Compound & Symmetry & Method & Result \\
\hline
AgInGa4Te2S2Se4 & P2 & SevenNet-0 (machine-learned potential) & unit cell volume 379.4 Å³; number of formula units Z 1; volume per atom 27.10 Å³ \\
BiCdO₂I & I4mm, #107 & r²SCAN+rVV10 & unit cell volume (Z = 2) 203.7 Å³; volume per atom 20.37 Å³ \\
MgCd₂Hg₂S₅ & R3m, #160 & BEEF-vdW & unit cell volume (hexagonal axes, 30 atoms) 790.7 Å³; volume per atom 26.36 Å³ \\
MgHgPb₂As₄ & I4̄, #82 & HSE06 hybrid DFT & unit cell volume 471.7 Å³; number of formula units Z 2 \\
YLu₃Cu₄C₄ & I4̄2m, #121 & PET-OMat-S (machine-learned potential) & unit cell volume 366.1 Å³; number of formula units Z 2 \\
Sr₃Ca₄Ag & P4/mmm, #123 & r2SCAN meta-GGA & unit cell volume (Z = 1) 341.4 Å³ \\
ZrNiSi & P4/nmm & MACE-MPA-0 (machine-learned potential) & unit cell volume 91.96 Å³; number of formula units Z 2 \\
Sr2PtLi & Cm & r2SCAN meta-GGA & unit cell volume (8 atoms) 262.5 Å³; volume per atom 32.81 Å³ \\
ScAlN₂ & P4̄m2, #115 & DFT-LDA & unit cell volume (4 atoms) 47.90 Å³; volume per atom 11.97 Å³ \\
NiCu₁₆ZnGe₆ & Pm, #6 & HSE06 hybrid DFT & unit cell volume (24 atoms) 306.2 Å³ \\
Ba3Fe3CrW3O18 & P3 & r²SCAN+U & unit cell volume (28 atoms) 376.0 Å³ \\
Ga₁₆WTe₈Se₃₁ & Cm, #8 & HSEsol & unit cell volume (Z = 2) 2791 Å³; volume per atom 24.92 Å³ \\